DFT results

r²SCAN+U run on NaTiP2O7 in P21/c finished: volume = 12.1 Å³/atom